{"compound": "SrRhCuZn", "space_group": "R3m", "method": "r2SCAN", "formation energy [eV/atom]": -0.3}
{"compound": "HgIn4Sb4Se", "space_group": "R3m", "method": "PET-OMat-S (machine-learned potential)", "formation energy [eV/atom]": -0.1}
{"compound": "WP4O12", "space_group": "C2/m", "method": "r²SCAN+U", "formation energy [eV/atom]": -2.2}
{"compound": "Ag5Sn3", "space_group": "Cmcm", "method": "r2SCAN", "formation energy [eV/atom]": 0.1}
{"compound": "SrIr3Ga2", "space_group": "P6/mmm", "method": "HSE06", "formation energy [eV/atom]": -0.5}
{"compound": "Zn2MnBr6", "space_group": "Ibam", "method": "r²SCAN+U+rVV10", "formation energy [eV/atom]": -1.0}
{"compound": "Cu3Ni3S8", "space_group": "R-3m", "method": "r2SCAN", "formation energy [eV/atom]": -0.3}
{"compound": "full-Heusler MnCo2As", "method": "r2SCAN", "formation energy [eV/atom]": -0.2}
{"compound": "NbWSiP", "space_group": "Imm2", "method": "PET-OMat-S (machine-learned potential)", "formation energy [eV/atom]": -0.5}
{"compound": "MnAu3", "space_group": "P4/mmm", "method": "r2SCAN", "formation energy [eV/atom]": -0.2}
{"compound": "ordered CdSn2Se2.5Te0.5", "space_group": "P3m1", "method": "HSE06", "remark": "doubtful: it includes the strain energy of another functional's geometry", "formation energy [eV/atom]": -0.4}
{"compound": "Ni4Cd3Al", "space_group": "I4/mmm", "method": "r2SCAN", "formation energy [eV/atom]": -0.1}
{"compound": "NbRu6Al5", "space_group": "Immm", "method": "r2SCAN", "formation energy [eV/atom]": -0.7}
{"compound": "Cs3PaNp2Te6", "space_group": "C2/m", "method": "r²SCAN+rVV10", "formation energy [eV/atom]": -1.3}
{"compound": "CaMg4Ge3", "space_group": "P4/mmm", "method": "r2SCAN", "formation energy [eV/atom]": -0.4}
{"compound": "Sc2Fe3Pt", "space_group": "P63/mmc", "method": "r2SCAN", "formation energy [eV/atom]": -0.5}
{"compound": "CsK5S6", "space_group": "Amm2", "method": "PBEsol", "formation energy [eV/atom]": -1.0}
{"compound": "Mn3Co3Ni2", "space_group": "Immm", "method": "HSE06", "remark": "doubtful: the cell isn't fully relaxed", "formation energy [eV/atom]": -0.1}
{"compound": "CaNiMnGe2", "space_group": "I-4m2", "method": "LDA", "remark": "doubtful", "formation energy [eV/atom]": -0.5}
{"compound": "Zr(HPO4)F2", "space_group": "P-1", "method": "r²SCAN+rVV10", "formation energy [eV/atom]": -2.9}
{"compound": "Sn7Cl2F12", "space_group": "P-6", "method": "r2SCAN", "formation energy [eV/atom]": -2.2}
{"compound": "SnSi5", "space_group": "I-4m2", "method": "LDA", "remark": "doubtful: it includes the strain energy of another functional's geometry", "formation energy [eV/atom]": 0.1}
{"compound": "TiSn6F16", "space_group": "C2/c", "method": "r²SCAN+rVV10", "formation energy [eV/atom]": -2.7}
{"compound": "BrF", "space_group": "Cmc21", "method": "r²SCAN+rVV10", "formation energy [eV/atom]": -0.5}